Rh2CrGe (space group I4/mmm) by r2SCAN → conventional cell volume 108.8 Å³, number of atoms in the cell 8
Li7Zr2Tl3 (space group I4/mmm) by r2SCAN → conventional cell volume 420.5 Å³, number of formula units Z 2
zinc arsenide (space group P4_2/nmc) by revPBE → conventional cell volume 870.0 Å³, number of atoms in the cell 40
TiNb3Al6Pt6 (space group Pmm2) by r2SCAN → conventional cell volume (Z = 1) 249.1 Å³
Ru6Ta3Mo3Ni4 (space group Fmm2) by MACE-MPA-0 (machine-learned potential) → conventional cell volume (Z = 4) 903.4 Å³, volume per atom 14.12 Å³
BaSr3Ti4O12 (space group Amm2) by HSE06 → conventional cell volume 484.8 Å³, number of formula units Z 2
dicalcium cuprate (space group Immm) by PBE → conventional cell volume 156.0 Å³, number of formula units Z 2
HfZrCN (space group P4/nmm) by r2SCAN → conventional cell volume 98.40 Å³, number of formula units Z 2, volume per atom 12.30 Å³
MgTiPtZn (space group F-43m) by r2SCAN → conventional cell volume 242.4 Å³, number of atoms in the cell 16
La4PTe3 (space group Pm-3m) by LDA → conventional cell volume 244.5 Å³, number of atoms in the cell 8, volume per atom 30.56 Å³
MgTiN2 (space group R-3m) by r2SCAN → conventional cell volume (hexagonal axes, Z = 3) 117.2 Å³
Pd6Zn5 (space group Immm) by r2SCAN → conventional cell volume 320.1 Å³, number of atoms in the cell 22, volume per atom 14.55 Å³
CoNi4Si5 (space group Cmmm) by MACE-MPA-0 (machine-learned potential) → conventional cell volume (Z = 2) 219.7 Å³
TaSbO5 (space group I4mm) by PBE → conventional cell volume 267.4 Å³, number of atoms in the cell 14
Sc5O7 (space group C2/m) by r2SCAN+rVV10 → conventional cell volume (24 atoms) 260.2 Å³, volume per atom 10.84 Å³
Be2CdGe5As2Te2 (space group P-4m2) by r2SCAN → conventional cell volume 282.1 Å³, number of formula units Z 1
InGa3Al2N6 (space group Cm) by r2SCAN → conventional cell volume (Z = 2) 280.8 Å³
Ti2TaNb3 (space group P-1) by PET-OMAD-S (machine-learned potential) → conventional cell volume (12 atoms) 205.6 Å³, volume per atom 17.13 Å³
CdIrRhAl (space group F-43m) by PET-OMat-S (machine-learned potential) → conventional cell volume 245.5 Å³, number of formula units Z 4
D03 trimanganese silicide by BLYP → conventional cell volume 187.0 Å³, number of atoms in the cell 16
CNI (space group R3m) by HSE06+D3 → conventional cell volume (hexagonal axes, Z = 3) 226.1 Å³
Eu4Cr2N5H3 (space group Pmmm) by r2SCAN → conventional cell volume 168.4 Å³, number of formula units Z 1, volume per atom 12.03 Å³
K2HgPdF6 (space group P2_1/c) by r2SCAN → conventional cell volume 324.6 Å³, number of atoms in the cell 20
HfZrTi2S8 (space group P3m1) by LDA → conventional cell volume 228.3 Å³, number of formula units Z 1